First-principles data

Calculations on VNi12Al3 (space group P4/mmm) with r²SCAN yield an EFG V_zz (V) of 0.72 ×10²¹ V/m², a quadrupole asymmetry parameter for vanadium of 0.00, an abs(C_Q) for V of 0.905 MHz and a frequency of the uppermost V NQR line of 0.194 MHz.
With r²SCAN, we obtain for Ag1 Ni2 Y6 (space group Immm, #71) a real dielectric function ε_1(633 nm) of -5.4 and an imaginary relative permittivity (2nk) at 633 nm of 18.
Calculations on C₄H₇N₅O₂ (space group P2₁/c, #14) with HSE yield a theoretical band gap of 5.02 eV.
Calculations on CuWO3F2 (space group P21/m) with r²SCAN yield an EFG V_zz (Cu) of -15.0 ×10²¹ V/m², a quadrupole asymmetry parameter for copper of 0.12, an abs(C_Q) for Cu of 80.0 MHz, a frequency of the uppermost Cu NQR line of 40.1 MHz, an EFG V_zz (W) of -16.2 ×10²¹ V/m² and a quadrupole asymmetry parameter for tungsten of 0.76.
With r2SCAN+rVV10, we obtain for cubic KMgF₃(100) grown on orthorhombic CoAsS(010) a work of interfacial separation of 0.496 J m-2, a d_min (film–substrate) of 2.72 Å and an interface dipole potential of 0.544 eV.
With r²SCAN, we obtain for Mo6 Pa1 S8 (space group R3̄, #148) a magnetisation μ_0M of 0.043 T.
With r2SCAN+rVV10 with HSE06 band edges, we obtain for Te vacancy in Cu2CdGeTe4 (space group I-42m) (in the growth that favours it most) (remark: further charges may be stable) a defect formation enthalpy with the Fermi energy at midgap of 1.82 eV.
Calculations on a neutral Al vacancy in Al3PO7 (space group R3m) (33-atom cell) with HSE yield a mean outward displacement of first-shell atoms from the defect site of 0.162 Å and a max. displacement of host atoms of 0.410 Å.
Calculations on Ti5CrCo6 (space group Cmmm) with r²SCAN yield a heat of formation of -0.35 eV per atom.
Calculations on P on Si's site in C40 CrSi2 (space group P6222) with HSE yield a charge-state transition level (0/1+) referenced to the VBM of 1.03 eV and a donor ionization energy (0/1+) of 0.35 eV.
Calculations on Cu1 Mg1 Pt2 Ti2 Zn2 (space group P4̄m2, #115) with r²SCAN yield an interband contribution to ε_2 at 0.5 eV of 17, an interband contribution to ε_2 at 0.75 eV of 5.9, an interband contribution to ε_2 at 1 eV of 16, an interband contribution to ε_2 at 1.25 eV of 19, an interband contribution to ε_2 at 1.5 eV of 31 and an interband contribution to ε_2 at 2 eV of 28.
Calculations on Mg2 Rb2 S3 (space group C2/m, #12) with r2SCAN+rVV10 yield an elastic stiffness C44 of 20.4 GPa, an elastic stiffness C55 of 9.0 GPa, an elastic stiffness C66 of 11.6 GPa, an elastic stiffness C15 of 2.1 GPa, an elastic stiffness C25 of -1.8 GPa and an elastic stiffness C35 of -0.6 GPa.
Calculations on an interstitial H atom (Hᵢ) in Ag2 S2 Se1 Sn1 (space group Cmc2₁, #36) with r2SCAN+rVV10 with HSE06 band edges (remark: further charges may be stable) yield a charge-state transition level (1-/1+) referenced to the VBM of 1.00 eV and a charge-state transition level (1-/1+) under the CBM of 0.04 eV.
Calculations on Sn5Se6 (space group C2/m) with r2SCAN+rVV10 yield an elastic stiffness C44 of 33.7 GPa, an elastic stiffness C55 of 32.0 GPa, an elastic stiffness C66 of 20.9 GPa, an elastic stiffness C15 of -15.2 GPa, an elastic stiffness C25 of 12.1 GPa and an elastic stiffness C35 of -4.4 GPa.
With HSE06+BSE, we obtain for the (100) Bi1 Cu1 S2 surface (space group Fdd2, #43) (slab thickness = 3.8 Å) a binding energy of the first direct exciton of 0.775 eV and a lowest bright exciton energy of 1.518 eV.
Calculations on CaCO₃-IIIb with r²SCAN yield a first moment of the normalized calcium partial phonon density of states of 212 1/cm, a first moment of the normalized carbon partial phonon density of states of 1015 1/cm and a first moment of the normalized oxygen partial phonon density of states of 498 1/cm.
With HSE06+SOC, we obtain for electrons in Ca1 O7 S2 (space group P1̄, #2) a max. power factor/τ (T = 300 K) of 3.3 ×10¹⁰ W/(m K² s), a max. power factor/τ (T = 600 K) of 9.1 ×10¹⁰ W/(m K² s) and a max. power factor/τ (T = 900 K) of 16 ×10¹⁰ W/(m K² s).
Calculations on the Ba 3d core level of Ba2VO4 (space group P21/c) (reference: barium, in space group 229) with r²SCAN yield a ΔBE (initial-state contribution) of -1.17 eV and a core-hole screening contribution to the binding energy shift of 1.71 eV.
Calculations on Li2Pb3HfS6 (space group C2/m) with r²SCAN yield a density-of-states mass of conduction electrons of 2.3 m_e, a conduction-band effective DOS at 300 K of 8.7e+19 cm⁻³, a ΔE to next CB of 0.04 eV, a m_h* of 0.32 m_e, a m_dh* of 0.32 m_e and an effective density of states at the valence band edge at 300 K of 4.5e+18 cm⁻³.
With r2SCAN+rVV10 shifted to the HSE06 gap, we obtain for H4 O4 P2 Zn1 (space group Pmma, #51) a n_a(589 nm) of 1.65, a n (E ∥ b, λ = 589 nm) of 1.65 and a refractive index along the c axis at 589 nm of 1.66.
Calculations on Fe1 S4 Zr2 (space group Cm, #8) with r²SCAN yield an EFG V_zz (Fe) of -0.43 ×10²¹ V/m² and a quadrupole asymmetry parameter for iron of 0.88.
Calculations on Pb6 S1 Te5 (space group P3̄m1, #164) with r²SCAN yield a heat of formation of -0.53 eV per atom.
With r2SCAN+SOC, we obtain for Al1 Cu3 Pt1 (space group R3m, #160) a density of states N(E) averaged over approximately E_F ± 0.4 eV of 0.381 states/eV per atom.
Calculations on Ge4 La1 Pt2 Sr1 (space group Amm2, #38) with r²SCAN yield an average volume of strontium atoms by Bader partitioning of 18.5 Å³, an average volume of lanthanum atoms by Bader partitioning of 22.5 Å³, an average volume of platinum atoms by Bader partitioning of 24.1 Å³ and an average volume of germanium atoms by Bader partitioning of 20.6 Å³.
Calculations on Mn6Fe3Co2Ni (space group Cm) (Cm order with 33% unlike pairs) with r²SCAN yield a volume of 10.1 Å³ per atom.
With r2SCAN+SOC, we obtain for Ba2 Hf1 S5 Zn1 (space group Cmc2₁, #36) (remark: The undoped crystal's own electrons and holes change the coefficient by 10 μV/K or more up to 10¹⁸ per cm³ at 900 K, and the second set's often at heavier doping and lower temperature too. Those values hang on the gap, and on giving electrons and holes the same relaxation time. r2SCAN usually makes a gap too narrow. HSE06 gives these bands a gap of 1.90 eV) a conductivity-to-relaxation-time ratio (undoped, a direction, 900 K) of 0.0046 ×10¹⁸ per Ω m s, an intrinsic σ/τ along b at 900 K of 0.00035 ×10¹⁸ per Ω m s and a σ_c/τ (undoped, 900 K) of 0.0013 ×10¹⁸ per Ω m s.
Calculations on the (100) Ge1 La1 Ru1 surface (space group P4/nmm, #129) (slab thickness = 8.6 Å) with r2SCAN+SOC (remark: doubtful: it includes the strain energy of another functional's geometry) yield an E_surf of 1.17 J m-2.
With r²SCAN, we obtain for Ge1 Mg2 Rh4 Zr1 (space group P4/mmm, #123) an EFG V_zz (Zr) of 1.74 ×10²¹ V/m², a quadrupole asymmetry parameter for zirconium of 0.00, an abs(C_Q) for Zr of 7.39 MHz, a frequency of the uppermost Zr NQR line of 2.22 MHz, an EFG V_zz (Rh) of -2.99 ×10²¹ V/m² and a quadrupole asymmetry parameter for rhodium of 0.91.
With GGA-PBEsol, we obtain for scheelite-type YVO₄ (biaxially strained by -1.2% in the (100) plane) (remark: doubtful) a direction-averaged hole mass m_h (harmonic mean) of 1.991 m_e.
Calculations on Cu3Sn (space group P63/mmc) with GGA-PBEsol yield a heat of formation of -0.03 eV per atom. In the lab, Cu3Sn (ε) shows a formation enthalpy of -30 kJ/mol.
Calculations on a dilute Zr solute in ThSi2-type YSi₂ (space group I4₁/amd, #141) with r²SCAN (remark: it replaces Y; with a chemical potential of -1.93 eV for the replaced atom) yield a solution energy relative to the elemental solute of -0.85 eV.
With r²SCAN, we obtain for Cu1 S3 Sr1 Y1 (space group Pnma, #62) an energy above the ground-state hull of 0.0 meV atom⁻¹, a cohesive energy of the solid of 5.07 eV per atom and a ρ_calc of 4.26 g/cm³.